Computed values

Ta$_{2}$Ru$_{2}$SiGe [No. 6] was studied in MACE-MPA-0 (machine-learned potential), where its volume of the unit cell (6 atoms) equals 92.70 Å³.
Within r2SCAN+SOC, Ta$_{2}$Ti$_{2}$CN [No. 156] is found to have a conventional cell volume (Z = 1) of 78.87 Å³.
Y2Zr2N3 [C2/m] was studied in r2SCAN, where its unit cell volume equals 216.7 Å³ and its number of atoms in the cell equals 14.
Within r2SCAN, Ni$_{2}$PdAs [No. 63] is found to have a conventional cell volume (Z = 4) of 206.4 Å³.
Within r2SCAN+rVV10, Ca$_{2}$Y$_{2}$P$_{3}$ [No. 166] is found to have a unit cell volume (hexagonal axes) of 576.0 Å³ and a number of atoms in the cell of 21.
LiGe [No. 88] was studied in r2SCAN, where its unit-cell volume (32 atoms) equals 546.2 Å³.
LiPaBr5 [C2/c] was studied in r2SCAN+rVV10, where its conventional cell volume equals 974.4 Å³, its number of atoms in the cell equals 28 and its volume per atom equals 34.80 Å³.
Within r2SCAN, Hf$_{4}$NiSi [No. 124] is found to have a unit cell volume of 218.6 Å³ and a number of atoms in the cell of 12.
Within r2SCAN+rVV10, AgHgSBr [No. 51] is found to have a unit cell volume (8 atoms) of 211.4 Å³ and a volume per atom of 26.42 Å³.
Within r2SCAN, Y$_{4}$GaN$_{5}$ [No. 63] is found to have a volume of the unit cell of 572.8 Å³, a number of atoms in the cell of 40 and a volume per atom of 14.32 Å³.
Within r2SCAN, Ir₂CuB₂ [I4/mmm] is found to have a cell volume of 108.2 Å³ and a number of atoms in the cell of 10.
Within r2SCAN, costibite (cobalt sulfoantimonide) is found to have a volume of the conventional unit cell of 101.8 Å³ and a number of atoms in the cell of 6.
Within r2SCAN+SOC, Ca$_{2}$LaTaO$_{6}$ [No. 148] is found to have a unit cell volume (hexagonal axes) of 433.3 Å³ and a number of atoms in the cell of 30.
Within r2SCAN+D3(BJ), HfZrSe$_{2}$Te$_{2}$ [No. 12] is found to have a volume of the conventional unit cell of 342.9 Å³, a number of formula units Z of 2 and a volume per atom of 28.57 Å³.
HfTe [No. 129] was studied in r2SCAN, where its volume of the conventional unit cell equals 103.2 Å³, its number of atoms in the cell equals 4 and its volume per atom equals 25.81 Å³.
Within r2SCAN+rVV10, LaCrSe$_{3}$ [No. 62] is found to have a cell volume V of 448.0 Å³ and a number of formula units Z of 4.
Within r2SCAN, AcAlO$_{3}$ [No. 194] is found to have a unit-cell volume (20 atoms) of 236.0 Å³.
Within r2SCAN+rVV10, Ag₄IrNiAl₆ [P4mm] is found to have a volume of the conventional unit cell (Z = 1) of 179.7 Å³.
Within r2SCAN, Li2CdTe2 [P21/m] is found to have a volume of the conventional unit cell of 275.3 Å³ and a number of formula units Z of 2.
Fe$_{2}$Ga$_{2}$Ge [No. 164] was studied in TM (remark: not the ground state), where its volume of the conventional unit cell (5 atoms) equals 69.83 Å³.
Within r2SCAN, ScHfAu2Ga2 [P-6m2] is found to have a unit-cell volume (6 atoms) of 108.8 Å³ and a volume per atom of 18.14 Å³.
Within r2SCAN0, Rb$_{2}$LiAlF$_{6}$ [No. 166] is found to have a volume of the conventional unit cell (hexagonal axes) of 795.0 Å³ and a number of formula units Z of 6.
K4Ca4Mo2S9 [P-1] was studied in r2SCAN, where its unit cell volume equals 491.2 Å³ and its number of formula units Z equals 1.
BaSr$_{2}$Mg$_{2}$As$_{4}$ [No. 12] was studied in r2SCAN, where its unit cell volume (Z = 2) equals 499.3 Å³.
NaAs3 [R-3m] was studied in WC, where its unit cell volume (hexagonal axes, Z = 3) equals 399.7 Å³.
HfSnGe$_{2}$O$_{8}$ [No. 12] was studied in PBEsol, where its volume of the conventional unit cell equals 261.3 Å³ and its number of atoms in the cell equals 24.
InGaTe$_{2}$ [No. 160] was studied in r2SCAN+rVV10, where its volume of the conventional unit cell (hexagonal axes) equals 396.2 Å³ and its number of atoms in the cell equals 12.
Within r2SCAN, CaBaHf$_{2}$O$_{6}$ [No. 38] is found to have a volume of the unit cell of 278.0 Å³ and a number of formula units Z of 2.
MgTiCuIn [No. 99] was studied in PBEsol, where its unit cell volume equals 68.89 Å³ and its number of formula units Z equals 1.
BiCl$_{2}$F [No. 8] was studied in vdW-DF-cx, where its unit cell volume (8 atoms) equals 199.2 Å³.
Within r2SCAN, Mg$_{2}$Ru$_{3}$O$_{8}$ [No. 12] is found to have a unit cell volume (26 atoms) of 287.0 Å³.
zinc-blende GaSb [F-43m] was studied in r2SCAN, where its cell volume V (8 atoms) equals 230.7 Å³ and its volume per atom equals 28.83 Å³.